First-principles data

Calculations on HfPd [Cmcm] with DFT (r2SCAN) yield a field gradient Vzz (Hf) of 4.01 ×10²¹ V/m², a field gradient's asymmetry (Hf) of 0.55, a quadrupole coupling size (Hf) of 327 MHz, a highest NQR line (Hf) of 67.8 MHz, a field gradient Vzz (Pd) of 10.5 ×10²¹ V/m² and a field gradient's asymmetry (Pd) of 0.28.
Calculations on MgAu2 [Cmcm] with DFT (r2SCAN) yield an interband ε2 (0.5 eV) of 57, an interband ε2 (0.75 eV) of 58, an interband ε2 (1 eV) of 37, an interband ε2 (1.25 eV) of 27, an interband ε2 (1.5 eV) of 21 and an interband ε2 (2 eV) of 11.
Calculations on TlTiHF6 [#1] with hybrid DFT (HSE06) yield a calculated least direct gap of 5.02 eV, a calculated band gap with spin-orbit coupling of 4.95 eV and a calculated least direct gap with spin-orbit coupling of 5.02 eV.
With HSE06@PBE, we obtain for GeC [P3m1] (at 10 GPa) a calculated smallest direct gap of 4.351 eV.
With r2SCAN+rVV10 with HSE06 band edges, we obtain for P63mc CdS(10-10) on P63mc CdBr2(0001) [4H polytype] a valence offset (film less substrate) of 1.59 eV and a conduction offset (film less substrate) of -0.102 eV.
Calculations on CdZn3Te4(110) [#215] (top layer Te, then 2 Zn, from the bulk band edges) with hybrid DFT (HSE06) yield a surface electron affinity of 3.66 eV.
Calculations on a neutral Ga vacancy in LaNiGa2 [#65] (site 2a at 0 0 0, Ga-rich) with DFT (r2SCAN) yield a unrelaxed formation energy of 2.28 eV and a change of net moment of 0.0 μB.
Calculations on a C substitutional on N in YSi3N5 [#19] (site 4a at 0.23 0.15 0.98, in the growth that favours it most) with r2SCAN with HSE06 band edges yield a formation energy with Fermi level in mid gap of 1.59 eV.
With r2SCAN+rVV10 with HSE06 band edges, we obtain for a N substitutional on O in tetragonal SnO (in the growth that favours it most) a formation energy with Fermi level in mid gap of 1.27 eV.
Calculations on C16H10FNOS [#2] with r2SCAN+rVV10 yield an electron mass (at 6° from b) of 1.4 m_e, an electron mass (at 8° from the normal to the bc plane) of 6.9 m_e and an electron mass (at 7° from c) of 16 m_e.
With PBEsol+SOC, we obtain for CoNiAgCu [Pmm2] a density of states within about 0.2 eV of the Fermi level of 1.123 states/eV per atom, a largest spin moment on one atom of 1.722 μB and a largest orbital moment on one atom, in size of 0.127 μB.
With r2SCAN+rVV10, we obtain for K2Cu2UTe4 [#12] a volume of 29.7 Å³/atom.